We ran Boltzmann equation in r2SCAN on La2CuThO6 (No. 123) (temperature: 300) and found that its mean width of the phonons, as a share of their frequency, in r2SCAN at 300 K is 2.5 % and its share of the lattice thermal conductivity that is tunnelling between modes at 300 K by the Boltzmann equation in r2SCAN is 5.16 %.

We ran Boltzmann equation in r2SCAN on CsHgInSe3 (C2/c) (temperature: 300) and found that its mean width of the phonons, as a share of their frequency, in r2SCAN at 300 K is 9.2 %.